DFT results

r2SCAN meta-GGA run on cubic CmPd3 (Pm-3m) finished: states at the Fermi level per eV per atom of its element (Cm 6d) = 0.31, states at the Fermi level per eV per atom of its element (Cm 5f) = 0.038, states at the Fermi level per eV per atom of its element (Pd 4d) = 0.080
r2SCAN meta-GGA run on monoclinic Zr2Cr3Si4 (P2_1/c) finished: states at the Fermi level per eV per atom of its element (Zr 4d) = 0.38, states at the Fermi level per eV per atom of its element (Cr 3d) = 0.56, states at the Fermi level per eV per atom of its element (Si 3p) = 0.080
r2SCAN meta-GGA run on Ti2Mo2C3 (C2/m) finished: states at the Fermi level per eV per atom of its element (Ti 3d) = 0.31, states at the Fermi level per eV per atom of its element (Mo 4d) = 0.72, states at the Fermi level per eV per atom of its element (C 2p) = 0.099
r2SCAN meta-GGA run on Sr2MgAg4Ge3 (P-4m2) finished: states at the Fermi level per eV per atom of its element (Sr 4d) = 0.56, states at the Fermi level per eV per atom of its element (Ag 4d) = 0.088, states at the Fermi level per eV per atom of its element (Ge 4s) = 0.031, states at the Fermi level per eV per atom of its element (Ge 4p) = 0.66
r2SCAN meta-GGA run on hexagonal tricopper silicide (P6_3/mmc) finished: states at the Fermi level per eV per atom of its element (Cu 3d) = 0.096, states at the Fermi level per eV per atom of its element (Si 3p) = 0.42
r2SCAN meta-GGA run on Mg6PdAu5 (Immm) finished: states at the Fermi level per eV per atom of its element (Pd 4d) = 0.15, states at the Fermi level per eV per atom of its element (Au 5d) = 0.047
r2SCAN meta-GGA run on Sr4Pd2Ag (Cm) finished: states at the Fermi level per eV per atom of its element (Sr 4d) = 0.41, states at the Fermi level per eV per atom of its element (Pd 4d) = 0.060, states at the Fermi level per eV per atom of its element (Ag 4d) = 0.016
r2SCAN meta-GGA run on SrRhPdSn2 (I-4m2) finished: states at the Fermi level per eV per atom of its element (Sr 4d) = 0.41, states at the Fermi level per eV per atom of its element (Rh 4d) = 0.95, states at the Fermi level per eV per atom of its element (Pd 4d) = 0.33, states at the Fermi level per eV per atom of its element (Sn 5s) = 0.046, states at the Fermi level per eV per atom of its element (Sn 5p) = 0.47
r2SCAN meta-GGA run on Ni13Pt2 (P-1) finished: states at the Fermi level per eV per atom of its element (Ni 3d) = 0.92, states at the Fermi level per eV per atom of its element (Pt 5d) = 0.44
r2SCAN meta-GGA run on orthorhombic CaPtAg (Imma) finished: states at the Fermi level per eV per atom of its element (Ca 3d) = 0.21, states at the Fermi level per eV per atom of its element (Pt 5d) = 0.16, states at the Fermi level per eV per atom of its element (Ag 4d) = 0.043
r2SCAN meta-GGA run on tetragonal Ti12ZnGa3 (P4/mmm) finished: states at the Fermi level per eV per atom of its element (Ti 3d) = 1.03, states at the Fermi level per eV per atom of its element (Zn 3d) = 0.017, states at the Fermi level per eV per atom of its element (Ga 4s) = 0.012, states at the Fermi level per eV per atom of its element (Ga 4p) = 0.17
r2SCAN meta-GGA run on tetragonal Ca2Ni3IrSn4 (P-4m2) finished: states at the Fermi level per eV per atom of its element (Ca 3d) = 0.32, states at the Fermi level per eV per atom of its element (Ni 3d) = 0.44, states at the Fermi level per eV per atom of its element (Ir 5d) = 0.51, states at the Fermi level per eV per atom of its element (Sn 5s) = 0.033, states at the Fermi level per eV per atom of its element (Sn 5p) = 0.36
r2SCAN meta-GGA run on La3YIn (Cmcm) finished: states at the Fermi level per eV per atom of its element (La 5d) = 1.44, states at the Fermi level per eV per atom of its element (La 4f) = 0.16, states at the Fermi level per eV per atom of its element (Y 4d) = 0.97, states at the Fermi level per eV per atom of its element (In 5s) = 0.024, states at the Fermi level per eV per atom of its element (In 5p) = 0.44
r2SCAN meta-GGA run on monoclinic MnRh4Zn5 (C2/m) finished: states at the Fermi level per eV per atom of its element (Mn 3d) = 0.25, states at the Fermi level per eV per atom of its element (Rh 4d) = 0.27, states at the Fermi level per eV per atom of its element (Zn 3d) = 0.008
r2SCAN+U run on tetragonal CuFeAtO6 (P4_2nm) finished: states at the Fermi level per eV per atom of its element (Cu 3d) = 0.13, states at the Fermi level per eV per atom of its element (Fe 3d) = 0.11, states at the Fermi level per eV per atom of its element (At 6p) = 0.011, states at the Fermi level per eV per atom of its element (O 2p) = 0.19
r2SCAN meta-GGA run on orthorhombic MoPd4Au (Pmmm) finished: states at the Fermi level per eV per atom of its element (Mo 4d) = 1.25, states at the Fermi level per eV per atom of its element (Pd 4d) = 0.39, states at the Fermi level per eV per atom of its element (Au 5d) = 0.16